Computed values

According to a learned potential, harmonic, on a structure that the potential relaxed and DFT didn't, Hf$_2$CN$_4$ [P$\bar{3}$m1, No. 164] has a lowest zone-center optical phonon frequency (MLIP, imaginary shown as negative) of 116 cm-1, a maximum phonon frequency at Γ from a machine-learned interatomic potential (no NAC) of 2093 cm-1, a MLIP-predicted frequency of the softest cell-doubling mode (negative for an unstable mode) of 15 cm-1, an imaginary soft-mode frequency from an ML potential (most negative value, 0 if none) of 0 cm-1, a maximum phonon frequency (machine-learning potential) of 2278 cm-1 and a MLIP-predicted mean phonon wavenumber of 497 cm-1.